ordered Au7Sb0.5As0.5 (space group Amm2), Mössbauer signal from 121Sb nuclei; r2SCAN; isomer shift against InSb (Sb): -3.80 mm/s; quadrupole coupling (Sb): 0.78 mm/s; field gradient Vzz (Sb): -1.77 ×10²¹ V/m²; field gradient's asymmetry (Sb): 0.13
Ru6Zr5Sb (space group Immm), Mössbauer signal from 121Sb nuclei; r2SCAN; isomer shift against InSb (Sb): 3.11 mm/s; quadrupole coupling (Sb): -1.21 mm/s; field gradient Vzz (Sb): 2.75 ×10²¹ V/m²; field gradient's asymmetry (Sb): 0.34
Y5Si2Sb (space group I4/mcm), Mössbauer signal from 121Sb nuclei; r2SCAN; isomer shift against InSb (Sb): 1.76 mm/s; quadrupole coupling (Sb): -1.18 mm/s; field gradient Vzz (Sb): 2.68 ×10²¹ V/m²; field gradient's asymmetry (Sb): 0.00
K2CsSbS4 (space group I-42m), Mössbauer signal from 121Sb nuclei; r2SCAN+rVV10; isomer shift against InSb (Sb): 2.96 mm/s; quadrupole coupling (Sb): -0.79 mm/s; field gradient Vzz (Sb): 1.81 ×10²¹ V/m²; field gradient's asymmetry (Sb): 0.00
SbBr11 (space group P-1), Mössbauer signal from 121Sb nuclei; r2SCAN+rVV10; isomer shift against InSb (Sb): 2.39 mm/s; quadrupole coupling (Sb): -4.79 mm/s; field gradient Vzz (Sb): 10.9 ×10²¹ V/m²; field gradient's asymmetry (Sb): 0.19
PdUSb (space group P6_3/mmc), Mössbauer signal from 121Sb nuclei; r2SCAN; isomer shift against InSb (Sb): 2.03 mm/s; quadrupole coupling (Sb): 4.11 mm/s; field gradient Vzz (Sb): -9.39 ×10²¹ V/m²; field gradient's asymmetry (Sb): 0.06
Sb(SO4)(OH)·H2O (space group P21/c), 121Sb Mössbauer spectrum; r2SCAN+rVV10; isomer shift against InSb (Sb): -8.00 mm/s; quadrupole coupling (Sb): 13.27 mm/s; field gradient Vzz (Sb): -30.3 ×10²¹ V/m²; field gradient's asymmetry (Sb): 0.10
Ca2Rh5B2Sb (space group P4/mbm), 121Sb Mössbauer spectrum; r2SCAN; isomer shift against InSb (Sb): 2.34 mm/s; quadrupole coupling (Sb): -10.13 mm/s; field gradient Vzz (Sb): 23.1 ×10²¹ V/m²; field gradient's asymmetry (Sb): 0.00
Co2PbSbO6 (space group R3), Mössbauer signal from 121Sb nuclei; r2SCAN; isomer shift against InSb (Sb): 6.45 mm/s; quadrupole coupling (Sb): -3.36 mm/s; field gradient Vzz (Sb): 7.66 ×10²¹ V/m²; field gradient's asymmetry (Sb): 0.00
Pd4MnSb (space group C2/m), Mössbauer signal from 121Sb nuclei; r2SCAN; isomer shift against InSb (Sb): 1.38 mm/s; quadrupole coupling (Sb): 1.68 mm/s; field gradient Vzz (Sb): -3.82 ×10²¹ V/m²; field gradient's asymmetry (Sb): 0.48
Bi3Y4Sb (space group P2/c), Mössbauer signal from 121Sb nuclei; r2SCAN+rVV10; isomer shift against InSb (Sb): 1.51 mm/s; quadrupole coupling (Sb): 0.08 mm/s
Mo2AgSbO8 (space group I-4), Mössbauer signal from 121Sb nuclei; r2SCAN; isomer shift against InSb (Sb): -11.68 mm/s; quadrupole coupling (Sb): -0.07 mm/s; field gradient Vzz (Sb): 0.158 ×10²¹ V/m²; field gradient's asymmetry (Sb): 0.00